DFT results

Compound; Symmetry; Functional; Total magnetic moment per formula unit [μB]
indium molybdate (In2Mo3O12); R-3c; r2SCAN+rVV10; 0.00
L10 platinum manganese; -; DFT (r2SCAN); 0.00
bismuth copper oxytelluride (BiCuOTe); P4/nmm; DFT (r2SCAN); 0.00
Cs4Co2Fe2O9; P-3; DFT (r2SCAN); 0.00